Calculated properties

Within SevenNet-l3i5 (machine-learned potential), BaSrHfPbO6 [F-43m] is found to have a unit cell volume of 610.8 Å³ and a number of formula units Z of 4.
BaMg$_{2}$Sn$_{2}$ intermetallic [I4/mmm] was studied in r2SCAN meta-GGA, where its unit cell volume (Z = 2) equals 295.5 Å³.
Within r2SCAN meta-GGA, Sc7Pd2TeSe [Imm2] is found to have a unit cell volume (Z = 2) of 475.4 Å³ and a volume per atom of 21.61 Å³.
Cu$_{2}$In$_{2}$STe$_{3}$ [C2] was studied in MS1, where its unit cell volume equals 441.2 Å³ and its number of formula units Z equals 2.
Within DFT (PBEsol), NbMn$_{3}$Te$_{4}$ (niobium manganese telluride) [P$\bar{4}$3m] is found to have a unit cell volume (Z = 1) of 216.6 Å³.
GeSb2O6 [P312] was studied in r²SCAN+D4, where its unit cell volume equals 110.2 Å³ and its number of atoms in the cell equals 9.
Within DFT (PBEsol), CoTe$_{2}$ (cobalt telluride) [Pnnm] is found to have a unit cell volume (Z = 2) of 125.7 Å³.
Sr$_{4}$TeSe$_{3}$ [P4/mmm] was studied in PET-MAD-S 1.6+D3(BJ) (machine-learned potential), where its unit cell volume equals 255.2 Å³ and its number of formula units Z equals 1.
Within r²SCAN+U, FeScRuO$_{5}$ (iron scandium ruthenium oxide) [Cc] is found to have a unit cell volume (32 atoms) of 355.8 Å³.
Within r2SCAN meta-GGA, NaMg$_{5}$CdInO$_{8}$ [P$\bar{1}$] is found to have a unit cell volume of 166.4 Å³, a number of atoms in the cell of 16 and a volume per atom of 10.40 Å³.
Within DFT (PBEsol), V$_{2}$WC$_{3}$ (vanadium tungsten carbide) [P$\bar{6}$2c] is found to have a unit cell volume of 113.8 Å³ and a number of atoms in the cell of 12.
CaV$_{2}$O$_{6}$ (calcium vanadium oxide) [C2/m] was studied in DFT (PBEsol), where its unit cell volume equals 265.3 Å³ and its number of atoms in the cell equals 18.
Within r2SCAN meta-GGA, Zn3Mg [P63/mmc] is found to have a unit cell volume of 124.7 Å³ and a number of formula units Z of 2.
Within r2SCAN meta-GGA, RbLaO$_{2}$ (rubidium lanthanum oxide) [P6$_{3}$/mmc] is found to have a unit cell volume (Z = 2) of 158.0 Å³ and a volume per atom of 19.75 Å³.
MoRh intermetallic [P4/mmm] was studied in HISS, where its unit cell volume (Z = 1) equals 28.20 Å³ and its volume per atom equals 14.10 Å³.
Within r²SCAN+rVV10, CsKSnTeSe2 [P-1] is found to have a unit cell volume of 458.9 Å³ and a number of formula units Z of 2.